r2SCAN+D3(BJ) predicts that bromoform (CHBr3) (P63) (at 1.5 GPa) has an atomic volume of 21.3 Å^3/atom.
r²SCAN predicts that TaSc₂LiN₄ (Fmm2, orthorhombic) has a Li-site Vzz of 0.19 ×10²¹ V/m², an EFG asymmetry parameter η at the Li site of 0.09, an unsigned quadrupole coupling constant (QCC) of Li of 0.184 MHz, a position of the highest-frequency peak in the lithium NQR spectrum of 0.092 MHz, a Sc-site Vzz of 1.62 ×10²¹ V/m² and an EFG asymmetry parameter η at the Sc site of 0.03.
HSE06 gives Mg2Zn2S3Te (Amm2) (at 1 GPa) a longest S–X distance (X = first-shell neighbor) of 2.505 angstrom and a ΔV/V of -1.674 %.
r2SCAN+U predicts that PuSrKBr₆ (P3̄1c, trigonal) has a Bader volume averaged over K sites of 23.5 Å³, a Bader volume averaged over Sr sites of 19.8 Å³, a Bader volume averaged over Pu sites of 21.6 Å³ and a Bader volume averaged over Br sites of 46.0 Å³.
HSE06 gives a (101̄0)-oriented Co₄MoNb surface (P3̄m1, trigonal) (12.1 Å film) (remark: doubtful) an electron work function of 4.23 eV.
r2SCAN+rVV10 predicts that amorphous Si93Al7 oxynitride with 61% N (remark: a learned potential made the glass) has a vibrational specific heat (harmonic, T = 500 K) of 0.963 J g⁻¹ K⁻¹ and a vibrational specific heat (harmonic, T = 600 K) of 1.03 J g⁻¹ K⁻¹.
r²SCAN predicts that a random mixed crystal of CuFe₀.₂₅Al₀.₇₅S₂ (I4̄2d, tetragonal) has a mean separation between nearest-neighbor aluminum and sulfur atoms of 2.26 angstrom and a mean separation between nearest-neighbor iron and sulfur atoms of 2.28 angstrom.
r²SCAN predicts that Mg5Pd10Si16 (F-43m) has a L* value of 77, a CIELAB a* (+ red, − green) of -2, a color parameter b* of 1 and a metric chroma C*ab of 2.
r2SCAN+rVV10 gives orthorhombic WTe₂(001) on top of tetragonal PbF₄(001) a shortest distance across the interface of 2.78 angstrom and an interfacial dipole of -3.72 eV.
PBEsol predicts that MoCoTa (P4̄m2, tetragonal) (2 + 2 superlattice) has a ρ of 12.83 g/cc, a mean distance to the closest neighbouring atom of 2.561 angstrom, an a of 4.963 angstrom, a unit cell dimension c of 7.057 angstrom, a mean Mo–neighbor distance (6 nearest neighbors) of 2.523 angstrom and a mean Co–neighbor distance (6 nearest neighbors) of 2.451 angstrom.
r²SCAN gives RhIr8 (I4/mmm) an electronic DOS at the Fermi energy of 0.85 per eV per atom.
r²SCAN gives L10 PtNi (P4/mmm, tetragonal) a minimum Ni–Pt interatomic distance of 2.62 angstrom.